{"compound": "Cs₃GeF₇", "space_group": "P4/mbm", "system": "electrons", "method": "r2SCAN+SOC", "Seebeck coefficient at 300 K (doping 1e+18 per cm³) [μV/K]": -418, "Seebeck coefficient at 300 K (doping 1e+19 per cm³) [μV/K]": -226, "Seebeck coefficient at 300 K (doping 1e+20 per cm³) [μV/K]": -75}
{"compound": "anti-NiAs-type RhB", "system": "electrons", "method": "r2SCAN+SOC", "remark": "The undoped crystal's own electrons and holes change the coefficient by 10 μV/K or more up to 10²¹ per cm³ at 300 K, up to 10²¹ at 600 K and up to 10²¹ at 900 K, and the second set's often at heavier doping and lower temperature too. Those values hang on the overlap, and on giving electrons and holes the same relaxation time. r2SCAN can close a real gap. HSE06 gives these bands no gap", "Seebeck coefficient at 300 K (doping 1e+18 per cm³) [μV/K]": 0, "Seebeck coefficient at 300 K (doping 1e+19 per cm³) [μV/K]": 0, "Seebeck coefficient at 300 K (doping 1e+20 per cm³) [μV/K]": 0, "Seebeck coefficient at 300 K (doping 1e+21 per cm³) [μV/K]": 0}
{"compound": "hexagonal-diamond Ge", "space_group": "P6₃/mmc", "system": "holes", "method": "r2SCAN+SOC", "remark": "The undoped crystal's own electrons and holes change the coefficient by 10 μV/K or more up to 10¹⁹ per cm³ at 300 K, up to 10¹⁹ at 600 K and up to 10²⁰ at 900 K, and the second set's often at heavier doping and lower temperature too. Those values, of which some even have their sign reversed, hang on the gap, and on giving electrons and holes the same relaxation time. r2SCAN can close a real gap. HSE06 gives these bands a gap of 0.29 eV", "Seebeck coefficient at 300 K (doping 1e+18 per cm³) [μV/K]": -32, "Seebeck coefficient at 300 K (doping 1e+19 per cm³) [μV/K]": 120, "Seebeck coefficient at 300 K (doping 1e+20 per cm³) [μV/K]": 67}
{"compound": "AuNb(PO₄)₂", "space_group": "C2/m", "system": "holes", "method": "HSE06+SOC", "remark": "The holes are so heavy that they may hop rather than move in bands, which the calculation assumes", "Seebeck coefficient at 300 K (doping 1e+18 per cm³) [μV/K]": 748, "Seebeck coefficient at 300 K (doping 1e+19 per cm³) [μV/K]": 550, "Seebeck coefficient at 300 K (doping 1e+20 per cm³) [μV/K]": 352, "Seebeck coefficient at 300 K (doping 1e+21 per cm³) [μV/K]": 156}
{"compound": "Mo₃Te₂Se₂S₂", "space_group": "P3m1", "system": "electrons", "method": "HSE06+SOC", "Seebeck coefficient at 300 K (doping 1e+18 per cm³) [μV/K]": 22, "Seebeck coefficient at 300 K (doping 1e+19 per cm³) [μV/K]": 22, "Seebeck coefficient at 300 K (doping 1e+20 per cm³) [μV/K]": 20, "Seebeck coefficient at 300 K (doping 1e+21 per cm³) [μV/K]": -10}
{"compound": "Ca3MgO4", "space_group": "Cmmm", "system": "electrons", "method": "r2SCAN+SOC", "Seebeck coefficient at 300 K (doping 1e+18 per cm³) [μV/K]": -461, "Seebeck coefficient at 300 K (doping 1e+19 per cm³) [μV/K]": -271, "Seebeck coefficient at 300 K (doping 1e+20 per cm³) [μV/K]": -124, "Seebeck coefficient at 300 K (doping 1e+21 per cm³) [μV/K]": -43}
{"compound": "BaB₂Se₆", "space_group": "Cmce", "system": "electrons", "method": "HSE06+SOC", "Seebeck coefficient at 300 K (doping 1e+18 per cm³) [μV/K]": -613, "Seebeck coefficient at 300 K (doping 1e+19 per cm³) [μV/K]": -415, "Seebeck coefficient at 300 K (doping 1e+20 per cm³) [μV/K]": -223, "Seebeck coefficient at 300 K (doping 1e+21 per cm³) [μV/K]": -68}
{"compound": "In₅S₅Br", "space_group": "Pmn2₁", "system": "electrons", "method": "r2SCAN+SOC", "Seebeck coefficient at 300 K (doping 1e+18 per cm³) [μV/K]": -531, "Seebeck coefficient at 300 K (doping 1e+19 per cm³) [μV/K]": -334, "Seebeck coefficient at 300 K (doping 1e+20 per cm³) [μV/K]": -149, "Seebeck coefficient at 300 K (doping 1e+21 per cm³) [μV/K]": -20}
{"compound": "K2SrCr2O8", "space_group": "R-3m", "system": "holes", "method": "r2SCAN+SOC", "Seebeck coefficient at 300 K (doping 1e+18 per cm³) [μV/K]": 670, "Seebeck coefficient at 300 K (doping 1e+19 per cm³) [μV/K]": 472, "Seebeck coefficient at 300 K (doping 1e+20 per cm³) [μV/K]": 276, "Seebeck coefficient at 300 K (doping 1e+21 per cm³) [μV/K]": 108}
{"compound": "ordered GaSb₀.₁₂₅As₀.₈₇₅", "space_group": "F4̄3m", "system": "electrons", "method": "HSE06+SOC", "Seebeck coefficient at 300 K (doping 1e+18 per cm³) [μV/K]": -154, "Seebeck coefficient at 300 K (doping 1e+19 per cm³) [μV/K]": -47}
{"compound": "Ba3ZnNb2O9", "space_group": "P-3m1", "system": "holes", "method": "r2SCAN+SOC", "Seebeck coefficient at 300 K (doping 1e+18 per cm³) [μV/K]": 729, "Seebeck coefficient at 300 K (doping 1e+19 per cm³) [μV/K]": 532, "Seebeck coefficient at 300 K (doping 1e+20 per cm³) [μV/K]": 341, "Seebeck coefficient at 300 K (doping 1e+21 per cm³) [μV/K]": 178}
{"compound": "BaZnTiSe4", "space_group": "P4/nbm", "system": "electrons", "method": "r2SCAN+SOC", "Seebeck coefficient at 300 K (doping 1e+18 per cm³) [μV/K]": -563, "Seebeck coefficient at 300 K (doping 1e+19 per cm³) [μV/K]": -368, "Seebeck coefficient at 300 K (doping 1e+20 per cm³) [μV/K]": -198, "Seebeck coefficient at 300 K (doping 1e+21 per cm³) [μV/K]": -103}
{"compound": "Ca₃P₃N₇", "space_group": "P2/c", "system": "electrons", "method": "r2SCAN+SOC", "Seebeck coefficient at 300 K (doping 1e+18 per cm³) [μV/K]": -548, "Seebeck coefficient at 300 K (doping 1e+19 per cm³) [μV/K]": -352, "Seebeck coefficient at 300 K (doping 1e+20 per cm³) [μV/K]": -176, "Seebeck coefficient at 300 K (doping 1e+21 per cm³) [μV/K]": -87}
{"compound": "RuP₃", "space_group": "P1̄", "system": "holes", "method": "r2SCAN+SOC", "remark": "The undoped crystal's own electrons and holes change the coefficient by 10 μV/K or more up to 10¹⁸ per cm³ at 900 K, and the second set's often at heavier doping and lower temperature too. Those values hang on the gap, and on giving electrons and holes the same relaxation time. r2SCAN usually makes a gap too narrow. HSE06 gives these bands a gap of 1.91 eV", "Seebeck coefficient at 300 K (doping 1e+18 per cm³) [μV/K]": 600, "Seebeck coefficient at 300 K (doping 1e+19 per cm³) [μV/K]": 404, "Seebeck coefficient at 300 K (doping 1e+20 per cm³) [μV/K]": 223, "Seebeck coefficient at 300 K (doping 1e+21 per cm³) [μV/K]": 87}
{"compound": "MgGa₄O₇", "space_group": "C2/c", "system": "electrons", "method": "HSE06+SOC", "Seebeck coefficient at 300 K (doping 1e+18 per cm³) [μV/K]": -354, "Seebeck coefficient at 300 K (doping 1e+19 per cm³) [μV/K]": -169, "Seebeck coefficient at 300 K (doping 1e+20 per cm³) [μV/K]": -48}
{"compound": "Sr₃TeS₂", "space_group": "P3̄m1", "system": "electrons", "method": "HSE06+SOC", "Seebeck coefficient at 300 K (doping 1e+18 per cm³) [μV/K]": -490, "Seebeck coefficient at 300 K (doping 1e+19 per cm³) [μV/K]": -294, "Seebeck coefficient at 300 K (doping 1e+20 per cm³) [μV/K]": -120, "Seebeck coefficient at 300 K (doping 1e+21 per cm³) [μV/K]": -30}
{"compound": "LaYO3", "space_group": "Imma", "system": "holes", "method": "HSE06+SOC", "Seebeck coefficient at 300 K (doping 1e+18 per cm³) [μV/K]": 544, "Seebeck coefficient at 300 K (doping 1e+19 per cm³) [μV/K]": 348, "Seebeck coefficient at 300 K (doping 1e+20 per cm³) [μV/K]": 169, "Seebeck coefficient at 300 K (doping 1e+21 per cm³) [μV/K]": 87}
{"compound": "antiperovskite Sc₃InC", "space_group": "Pm3̄m", "system": "holes", "method": "r2SCAN+SOC", "remark": "The undoped crystal's own electrons and holes change the coefficient by 10 μV/K or more up to 10²⁰ per cm³ at 300 K, up to 10²⁰ at 600 K and up to 10²¹ at 900 K, and the second set's often at heavier doping and lower temperature too. Those values, of which some even have their sign reversed, hang on the overlap, and on giving electrons and holes the same relaxation time. r2SCAN can close a real gap. HSE06 gives these bands no gap", "Seebeck coefficient at 300 K (doping 1e+18 per cm³) [μV/K]": -38, "Seebeck coefficient at 300 K (doping 1e+19 per cm³) [μV/K]": -36, "Seebeck coefficient at 300 K (doping 1e+20 per cm³) [μV/K]": -9, "Seebeck coefficient at 300 K (doping 1e+21 per cm³) [μV/K]": 50}
{"compound": "Sr₃Ga₂As₄", "space_group": "C2/c", "system": "electrons", "method": "r2SCAN+SOC", "remark": "The undoped crystal's own electrons and holes change the coefficient by 10 μV/K or more up to 10¹⁸ per cm³ at 900 K, and the second set's often at heavier doping and lower temperature too. Those values hang on the gap, and on giving electrons and holes the same relaxation time. r2SCAN usually makes a gap too narrow. HSE06 gives these bands a gap of 1.31 eV", "Seebeck coefficient at 300 K (doping 1e+18 per cm³) [μV/K]": -435, "Seebeck coefficient at 300 K (doping 1e+19 per cm³) [μV/K]": -244, "Seebeck coefficient at 300 K (doping 1e+20 per cm³) [μV/K]": -106, "Seebeck coefficient at 300 K (doping 1e+21 per cm³) [μV/K]": -63}
{"compound": "zinc blende CdSe", "system": "electrons", "method": "r2SCAN+SOC", "Seebeck coefficient at 300 K (doping 1e+18 per cm³) [μV/K]": -203, "Seebeck coefficient at 300 K (doping 1e+19 per cm³) [μV/K]": -67}
{"compound": "Cu₂O₃", "space_group": "Fdd2", "system": "electrons", "method": "HSE06+SOC", "Seebeck coefficient at 300 K (doping 1e+18 per cm³) [μV/K]": -593, "Seebeck coefficient at 300 K (doping 1e+19 per cm³) [μV/K]": -397, "Seebeck coefficient at 300 K (doping 1e+20 per cm³) [μV/K]": -213, "Seebeck coefficient at 300 K (doping 1e+21 per cm³) [μV/K]": -63}
{"compound": "Sr3WO6", "space_group": "C2/m", "system": "holes", "method": "r2SCAN+SOC", "Seebeck coefficient at 300 K (doping 1e+18 per cm³) [μV/K]": 645, "Seebeck coefficient at 300 K (doping 1e+19 per cm³) [μV/K]": 448, "Seebeck coefficient at 300 K (doping 1e+20 per cm³) [μV/K]": 260, "Seebeck coefficient at 300 K (doping 1e+21 per cm³) [μV/K]": 132}
{"compound": "ZnSnAsP", "space_group": "I2₁2₁2₁", "system": "holes", "method": "HSE06+SOC", "Seebeck coefficient at 300 K (doping 1e+18 per cm³) [μV/K]": 435, "Seebeck coefficient at 300 K (doping 1e+19 per cm³) [μV/K]": 252, "Seebeck coefficient at 300 K (doping 1e+20 per cm³) [μV/K]": 112, "Seebeck coefficient at 300 K (doping 1e+21 per cm³) [μV/K]": 40}
{"compound": "Lu₂TiO₅", "space_group": "C2/c", "system": "holes", "method": "r2SCAN+SOC", "Seebeck coefficient at 300 K (doping 1e+18 per cm³) [μV/K]": 697, "Seebeck coefficient at 300 K (doping 1e+19 per cm³) [μV/K]": 499, "Seebeck coefficient at 300 K (doping 1e+20 per cm³) [μV/K]": 306, "Seebeck coefficient at 300 K (doping 1e+21 per cm³) [μV/K]": 148}